ErVO3 (space group Pnma) / r2SCAN meta-GGA / volume of the conventional unit cell (Z = 4): 219.8 Å³